[r²SCAN] AgCuIn2SeSTe2 (P1): unit-cell volume (8 atoms) = 225.1 Å³
[r²SCAN+rVV10] rhombohedral rubidium germanium iodide (R3m): unit cell volume (hexagonal axes) = 618.8 Å³, number of atoms in the cell = 15
[r²SCAN] AuPtNb6 (Pm-3): unit cell volume (8 atoms) = 139.9 Å³
[r²SCAN+rVV10] In3Sc2N5 (Imm2): volume of the unit cell = 299.9 Å³, number of formula units Z = 2
[r²SCAN] CaBaSiO4 (P3): volume of the conventional unit cell (14 atoms) = 203.8 Å³, volume per atom = 14.56 Å³
[PET-MAD-S 1.6 (machine-learned potential)] MgCu2Cl4 (Aem2): volume of the conventional unit cell (Z = 4) = 624.3 Å³
[r²SCAN] ordered Zr0.5Ti1.5As (P4/mmm): unit cell volume (12 atoms) = 202.3 Å³
[HSE06+D3] BaK2Sb2 (R-3m): cell volume (hexagonal axes, 15 atoms) = 526.8 Å³
[r²SCAN+rVV10] SiSeS (Ima2): volume of the unit cell = 317.3 Å³, number of formula units Z = 4
[r²SCAN-L] Ga4AsBi3 (I-42m): unit cell volume = 478.0 Å³, number of formula units Z = 2
[r²SCAN] Ni6Ga2In (C2/m): unit cell volume = 219.8 Å³, number of formula units Z = 2
[r²SCAN] aluminium niobate (I4_1md): volume of the conventional unit cell = 247.4 Å³, number of atoms in the cell = 24
[r²SCAN] hexagonal close-packed titanium: volume of the conventional unit cell (2 atoms) = 34.60 Å³
[HSE06] InCuSeS (I2_12_12_1): unit cell volume (Z = 4) = 370.4 Å³, volume per atom = 23.15 Å³
[vdW-DF2] HfRu6Ge4 (P-6m2): unit cell volume (11 atoms) = 182.2 Å³
[r²SCAN] ZnMgAgF6 (C2/c): cell volume V (Z = 4) = 448.6 Å³, volume per atom = 12.46 Å³